BaSrSe2O6 (space group R-3, no. 148)
functional: r2SCAN+D4
volume of the unit cell (hexagonal axes): 531.9 Å³
number of formula units Z: 3
volume per atom: 17.73 Å³

silicon carbide (space group R3m, no. 160)
functional: GFN1-xTB (tight binding)
unit cell volume (hexagonal axes): 275.3 Å³
number of atoms in the cell: 24

hexagonal Na3P (space group P63/mmc)
functional: TM
unit cell volume (Z = 2): 180.1 Å³
volume per atom: 22.51 Å³

V2WRh (space group P4/mmm, no. 123)
functional: GGA-PBEsol
cell volume: 55.15 Å³
number of atoms in the cell: 4
volume per atom: 13.79 Å³

δ-titanium dihydride
functional: BEEF-vdW
cell volume (12 atoms): 86.76 Å³

Ti2Si (space group P4/nmm)
functional: r²SCAN
unit-cell volume (6 atoms): 93.99 Å³
volume per atom: 15.66 Å³

Cd3ZnHg2O6 (space group C2/m, no. 12)
functional: GGA-PBEsol
cell volume (24 atoms): 341.5 Å³
volume per atom: 14.23 Å³

AgBi2O2I3 (space group P4/nmm)
functional: r2SCAN+rVV10
unit cell volume (Z = 2): 414.1 Å³